Computed values

When the F_O defect in Nb2O5 glass (mean over sites, Fermi level at the valence band's top, against F2 molecules and O2 molecules) is calculated with HSE06 (remark: this method failed its lab check; a learned potential made the glass; the carrier often lies away from the defect), the defect formation enthalpy in charge state -1 is 3.86 eV. When rhombohedral Hf3 N8 Sc5 (R-3m, #166) is calculated with r²SCAN, the DOS at E_F is 0.20 per eV per atom.